DFT results

monoclinic TiBeNaTe3 (P2_1/m, monoclinic)
functional: r2SCAN+rVV10
magnetisation: 0.074 T
spin polarisation at Fermi level: 100 %

Sr2LuCrO6 (C2/m)
functional: r2SCAN+U
magnetisation: 0.092 T

CeTaV2O6 (R3)
functional: r2SCAN+U
magnetisation: 0.094 T

monoclinic GdTlP4O12 (C2/c, monoclinic)
functional: r2SCAN meta-GGA
magnetisation: 0.33 T